First-principles data

Fr2Rb3F6 (space group C2/m); DFT-r2SCAN; hull distance: 72 meV per atom; DOS(E<sub>F</sub>): 0.76 per eV per atom; band-structure Sommerfeld coefficient γ<sub>band</sub>: 19.7 mJ/(mol K²); ρ: 4.55 g/cm3; heat of formation with spin-orbit effects included: -2.552 eV per atom
Rh<sub>5</sub>W (space group Amm2); DFT-r2SCAN; hull distance: 62 meV per atom; crystal binding energy relative to isolated atoms: 6.00 eV per atom; DOS(E<sub>F</sub>): 0.95 per eV per atom; band-structure Sommerfeld coefficient γ<sub>band</sub>: 13.44 mJ/(mol K²); ρ: 13.8 g/cm3; heat of formation with spin-orbit effects included: -0.133 eV per atom